Calculated properties

formula; space group; method; result
CaSbF₅; C2/c, #15; r²SCAN; "unit cell volume (Z = 4) 497.3 Å³; volume per atom 17.76 Å³"
ordered MgSi₀.₅Ge₀.₅O₃; C2/m, #12; LDA; unit cell volume (20 atoms) 170.4 Å³
HfTa2Si2; P4/mbm; r²SCAN; unit cell volume (Z = 2) 162.2 Å³
Sc3AlN4; I4/mmm; r²SCAN; "unit cell volume 171.3 Å³; number of formula units Z 2"
Hf₆Te₂S; P3̄m1, #164; r²SCAN; unit cell volume (9 atoms) 197.6 Å³
Ir₄LuLa; F4̄3m, #216; r²SCAN; unit cell volume (Z = 4) 437.8 Å³
HfRh6Al5; Cmmm; SevenNet-0 (machine-learned potential); "unit cell volume 341.4 Å³; number of formula units Z 2"
AlLaCa; P6₃/mmc, #194; r²SCAN; unit cell volume (6 atoms) 181.3 Å³
Pt₅MoV₄; P4/mmm, #123; r²SCAN; "unit cell volume (Z = 1) 142.3 Å³; volume per atom 14.23 Å³"
WRbCs₂F₆; Fm3̄m, #225; r²SCAN+D3(BJ)+SOC; unit cell volume (Z = 4) 818.4 Å³
CuPd; R3̄m, #166; r²SCAN; "unit cell volume (hexagonal axes) 80.50 Å³; number of atoms in the cell 6"
Y2RuAl3; R-3m; r²SCAN; unit cell volume (hexagonal axes, 18 atoms) 344.2 Å³